Task: estimate the LAK result for In4 P3 Sb1 (space group #221).
Answer: conventional cell volume 190.4 Å³, number of atoms in the cell 8 and volume per atom 23.80 Å³

Task: estimate the r2SCAN result for strontium plutonate (space group #74).
Answer: volume of the unit cell (20 atoms) 316.4 Å³